Calculated properties

DFT (r2SCAN) predicts that GdTl in P4/mmm, tetragonal has a density of states at the Fermi level with spin-orbit coupling of 0.57 per eV per atom.
DFT (r2SCAN) predicts that KV10S16 in P2/c has a ⟨V_Bader⟩(K) of 20.8 Å3, a ⟨V_Bader⟩(V) of 9.5 Å3 and a ⟨V_Bader⟩(S) of 23.9 Å3.
DFT (r2SCAN) predicts that GdAuOSe in Cmme, orthorhombic has a conduction-band effective mass of 0.86 mₑ.
DFT (r2SCAN) gives La₆Pt₁₃Zn₄ in Im3̄m, cubic a real permittivity ε′ at 633 nm of 0.28 and an imaginary part of the dielectric function at 633 nm of 17.